crystal; space group; method; correction by AFQMC to the cohesive energy [eV per atom]
tetragonal CuAl2PN4; I-42m; AFQMC on cohesion (against r²SCAN); 0.01